DFT results

Within HSE, S on As's site next to Si on As's site in zinc-blende GaAs in F-43m is found to have a magnetic moment (q = 0) of 0 μB. Ba2SrCaSb2O in Immm (at 300 K) was studied in r2SCAN+rVV10, where its median speed of heat-carrying phonons along the lowest-κ direction equals 1.6 km/s and its median phonon scattering time for heat-carrying modes in the direction of poorest heat conduction equals 18 ps. CuZn2Ta2O8 in C2/c was studied in r2SCAN+U, where its Bader partial charge averaged over Cu sites equals 1.35 e, its Bader partial charge averaged over Zn sites equals 1.37 e, its Bader partial charge averaged over Ta sites equals 2.99 e and its Bader partial charge averaged over O sites equals -1.26 e. Within PET-MAD-S 1.6 (machine-learned potential), SrHg2P2 in P-3m1 (remark: without LO-TO splitting) is found to have a highest phonon wavenumber at q = 0 (without LO–TO splitting) of 224 cm⁻¹. Within HSE, the Sr–vacancy complex (SrHf–VO) in ordered Hf0.5Zr0.5O2 in Pc (an ordered alloy) (remark: the host may rearrange around Sr_Hf–v_O(+2)) is found to have a magnetic moment (q = +2) of 0 μB. the CaI2/PtSeS vdW heterojunction was studied in r2SCAN+rVV10 with HSE06 band edges (remark: this method failed a lab check: barrier for holes), where its valence band offset (PtSeS relative to CaI2) equals 0.389 eV. Within r2SCAN+rVV10 shifted to the HSE06 gap, Ba5PtSe4 in I4/mmm is found to have a long-wavelength index of refraction of 2.46, an optical dielectric constant of 6.07, a refractive index at 589 nm of 2.82, a long-wavelength refractive-index anisotropy of 0.059, a birefringence at a wavelength of 589 nm of 0.124 and a direct absorption onset at α = 1 μm⁻¹ of 1.88 eV. WIr2Al8 in Immm was studied in r²SCAN, where its elastic constant C44 equals 128 GPa, its elastic constant C55 equals 119 GPa and its elastic constant C66 equals 89.1 GPa. Within HSE06 + spin-orbit coupling, CaSn4Se5 in Immm is found to have a Seebeck coefficient Sa of the undoped material at 300 K of 180 μV/K, a Seebeck coefficient Sa of the undoped material at 600 K of 79 μV/K, a Seebeck coefficient Sa of the undoped material at 900 K of 49 μV/K, a thermopower S (undoped, b direction, 300 K) of 93 μV/K, a thermopower S (undoped, b direction, 600 K) of 71 μV/K and a thermopower S (undoped, b direction, 900 K) of 67 μV/K. Within r2SCAN shifted to the HSE06 gap, Zn2GeSiP4 in I-4 is found to have a refractive index perpendicular to the c axis at 589 nm of 3.43 and a refractive index for 589 nm light polarised parallel to the c-axis of 3.48. A Li interstitial (Li_{i}) in moganite (silicon(IV) oxide) was studied in r2SCAN with HSE06 band edges (remark: further charges may be stable), where its unpaired-spin count for q = +1 equals 0.00 and its unpaired-spin count for q = 0 equals 1. Within r²SCAN, Cu3VSe4 in P-43m is found to have a position of the strongest Raman peak of 231 cm⁻¹, an area fraction of the most intense Raman line in per cent of 59, a Raman scattering efficiency of the most intense mode of 5700 ×10⁻⁹ per cm per sr, a total Raman efficiency S_tot of 9800 ×10⁻⁹ per cm per sr and a mean ε∞ of 7.73. BaZnBe2(BO3)2F2 in P-3 was studied in r²SCAN, where its elastic constant C15 equals -12.7 GPa. Within r²SCAN, Rh2CuZn3 in Cmmm is found to have a reflectivity at 450 nm of 52 %, a reflectivity at 550 nm of 55 %, a reflectivity at 633 nm of 57 % and a reflectivity at 650 nm of 57 %. The (010) facet of P4N6O in Pnnm (6.9 Å film) was studied in PET-OMAD-S (machine-learned potential), where its γ_surf equals 1.1 J/m². Within r2SCAN and r2SCAN+rVV10, BaAg2SnTeS3 in P1 (remark: signs depend on the cell's orientation) is found to have an electro-optic tensor element r53 of -12.8 pm/V, an electro-optic tensor element r43 of -10.9 pm/V, an electro-optic tensor element r13 of 8.97 pm/V, an electro-optic tensor element r23 of -6.05 pm/V, an electro-optic tensor element r33 of 4.49 pm/V and an electro-optic tensor element r62 of -3.79 pm/V. Within r2SCAN+rVV10, Ca5SnCl12 in C2/m is found to have a 5s orbital population per Sn atom (occupied states) of 2.0, a Sn 5s-band center vs. VBM (occupied states) of -4.29 eV, a 5p orbital population per Sn atom (occupied states) of 1.3, a 3p orbital population per Cl atom (occupied states) of 5.7 and a Cl 3p-band center vs. VBM (occupied states) of -2.36 eV. Ta2Pt9Ag in P4/mmm was studied in r²SCAN, where its ħω_p (intraband, unscreened) equals 3.18 eV, its lowest bare plasma energy over all polarisations equals 2.74 eV, its solar absorptance of an opaque sample equals 40 %, its VLT (10 nm film) equals 12 %, its width of the photon-energy range with hyperbolic dispersion equals 0.00 eV and its ⟨ε2^inter⟩ (800–2500 nm) equals 35. Zr2TiHfN4 in I4/mmm was studied in rev-vdW-DF2 (remark: doubtful: it includes the strain energy of another functional's geometry), where its E_f equals -2.0 eV per atom. Within r²SCAN, Ti3SnH in Pm-3m is found to have a 1s orbital population per H atom (occupied states) of 1.2 and a centre of gravity of the occupied H 1s states with respect to the Fermi energy of -6.73 eV. Within r²SCAN, Y4PtCu3 in Pmm2 is found to have a bulk elastic modulus of 79 GPa. Within N12, CoNi3 in P-6m2 is found to have a net spin moment of 0.8 Bohr magnetons per atom. Experimentally, Co0.25Ni0.75 (alloy, Fm-3m) has a saturation moment per atom of 0.89 μB. Within r²SCAN, K4P2S6·4H2O in P2_1/c is found to have a mh* along b of 2.9 m_e and a mh at 7° to the (100) plane normal of 3.2 m_e. Within r²SCAN, Sr2Ca6Au in Fm-3m is found to have an EFG tensor eigenvalue Vzz for Sr of 0.00 ×10²¹ V/m² and an EFG tensor eigenvalue Vzz for Au of 0.00 ×10²¹ V/m². TiCuZnGa in Pmmm (on the lattice of TiAuZnGa) was studied in r²SCAN, where its electron-phonon interaction constant lambda equals 0.610 and its electron mean free path at 300 K equals 3.796 nm. Within BLYP, Pd3NiAu2 in P4/mmm (spins alternating (100) planes) (remark: doubtful: it includes the strain energy of another functional's geometry) is found to have a total energy relative to the FM-initialised calculation of 84.15 meV per Ni atom. Within r2SCAN+rVV10, Tl2(OH)Br in P2_1/m is found to have a cell volume per atom of 22 Å^3/atom. Within HSE, the (001) facet of BaAl4O7 in C2/c (top layer O, then O and Al2O, from the bulk band edges) is found to have a surface electron affinity (EA) of 1.4 eV. La4GePSe2 in P2/m was studied in r2SCAN+rVV10, where its ⟨ε2^inter⟩ (800–2500 nm) equals 3.6. Sr2TiO(AsO4)2 in Cc was studied in r2SCAN shifted to the HSE06 gap, where its refractive index at 22° from [001] at a wavelength of 589 nm equals 1.86, its real part of the refractive index for E ∥ b at 589 nm equals 1.87 and its real part of the refractive index at 589 nm with the electric field 53° off the a axis equals 1.95. Within r2SCAN + spin-orbit coupling, HgN2F2 in C2/m is found to have a magnitude of the valence-band spin splitting of 0.00 meV, a VB spin-splitting coefficient α of 0.00 eV Å, a CB spin splitting of 0.00 meV and a k-linear conduction-band spin-splitting coefficient of 0.00 eV Å. SbBO3 in P2_1/c (at 600 K) was studied in r2SCAN+rVV10, where its 50% quantile of the κL-weighted phonon frequency distribution equals 48 cm⁻¹ and its 90% quantile of the κL-weighted phonon frequency distribution equals 400 cm⁻¹.